DFT results

| crystal | symmetry | system | theory | result |
|---|---|---|---|---|
| LiO3Ru | C2/m, No. 12 | point defect N_{O} (site 2 of 2), 16.7% N-doped | WC | density of states within about 0.4 eV of the Fermi energy 0.471 states/eV per atom |
| AgInSe2 | C2/m, No. 12 | - | rVV10 | density of states within about 0.4 eV of the Fermi energy 0.203 states/eV per atom |
| Ta2WMo2Si3 | C2/c | Pb substituting for Ta, 1 in 8 | HSE03 | density of states within about 0.4 eV of the Fermi energy 0.425 states/eV per atom |
| BSc2 | Fd-3m, No. 227 | - | AM05 | density of states within about 0.4 eV of the Fermi energy 1.333 states/eV per atom |
| ordered Zr0.625Ti0.375N | Cmm2, No. 35 | point defect V_{Zr}⁰ (site 4 of 4), periodic cell with 32 atoms | DFT-PBEsol | density of states within about 0.4 eV of the Fermi energy 0.343 states/eV per atom |
| Y2ZnSb4 | P-4m2 | Sn substituting for Sb (site 3 of 3), 1 in 16 | DFT-PBEsol | density of states within about 0.4 eV of the Fermi energy 0.335 states/eV per atom |
| InPt4Sc3 | R-3m, No. 166 | - | DFT-r2SCAN | density of states within about 0.4 eV of the Fermi energy 0.487 states/eV per atom |
| AsU | Pm-3m, No. 221 | point defect Si_{As}, 1-in-16 replacement | PBEsol+SOC | density of states within about 0.4 eV of the Fermi energy 2.236 states/eV per atom; net magnetic moment of the simulation cell (spin only) 37.27 μB; maximum site-projected spin moment 2.124 μB; largest magnitude of the atomic orbital moment μL 1.769 μB |
| K3O9ScTa2 | P-3m1, No. 164 | point defect V_{O}⁰ (next to 1 Sc and 1 Ta), periodic cell with 30 atoms | DFT-PBEsol | density of states within about 0.4 eV of the Fermi energy 0.379 states/eV per atom |
| Al2PtYZn | I4mm, No. 107 | - | vdW-DF2 | density of states within about 0.4 eV of the Fermi energy 0.507 states/eV per atom |
| Sc4Ge2Sb | I-42d | Al substituting for Ge, 1 in 8 | DFT-r2SCAN | density of states within about 0.4 eV of the Fermi energy 0.708 states/eV per atom |
| NbNiZr7 | Fmm2, No. 42 | - | DFT-HSE06 | density of states within about 0.4 eV of the Fermi energy 1.059 states/eV per atom |
| Pt3Sc2Sn | P-3m1, No. 164 | point defect Al_{Sn}, 1-in-6 replacement | DFT-PBEsol | density of states within about 0.4 eV of the Fermi energy 0.481 states/eV per atom |
| S4Se4VW3 | P3m1, No. 156 | - | r2SCAN+D3(BJ) | density of states within about 0.4 eV of the Fermi energy 0.107 states/eV per atom; electron spin polarization in an energy window around EF -41.14 %; maximum site-projected spin moment 0.965 μB |
| Ga3ScSe4Te2 | C2, No. 5 | - | DFT-r2SCAN | density of states within about 0.4 eV of the Fermi energy 0.314 states/eV per atom |
| Ir3Ru3V2 | P-6m2, No. 187 | point defect Pt_{Ir}, 1-in-9 replacement | r2SCAN+SOC | density of states within about 0.4 eV of the Fermi energy 0.981 states/eV per atom |
| P2PdPtSr2 | Pc, No. 7 | - | DFT-PBEsol | density of states within about 0.4 eV of the Fermi energy 0.426 states/eV per atom; shear modulus (VRH average) 41.78 GPa; aggregate Young's modulus Y (VRH) 108.9 GPa; Poisson's ratio (Voigt–Reuss–Hill average) 0.303; longitudinal wave speed cL in a polycrystal 4.558 km s⁻¹; transverse wave speed cT in a polycrystalline solid 2.423 km s⁻¹ |
| In | Cmcm | - | WC | density of states within about 0.4 eV of the Fermi energy 0.472 states/eV per atom |
| FeGaIr | P-62m, No. 189 | point defect Ir_{Ga}⁰, periodic cell with 27 atoms | SCAN+rVV10 | density of states within about 0.4 eV of the Fermi energy 0.523 states/eV per atom; electron spin polarization in an energy window around EF -18.25 %; net magnetic moment of the simulation cell (spin only) 30.29 μB; maximum site-projected spin moment 3.249 μB |
| Bi3GaO | Pm-3m, No. 221 | - | rMS-RPBEl | density of states within about 0.4 eV of the Fermi energy 0.710 states/eV per atom |
| AsLa2Se | Pmmn, No. 59 | - | r2SCAN+D3(BJ) | density of states within about 0.4 eV of the Fermi energy 0.393 states/eV per atom |
| InSe2V | P-6m2, No. 187 | - | r2SCAN+SOC | density of states within about 0.4 eV of the Fermi energy 0.535 states/eV per atom |
| S7Sn3TeTi | Pm, No. 6 | - | r2SCAN+D3(BJ) | density of states within about 0.4 eV of the Fermi energy 0.147 states/eV per atom |
| Bi5S8 | F-43m, No. 216 | - | DFT-PBEsol | density of states within about 0.4 eV of the Fermi energy 0.370 states/eV per atom |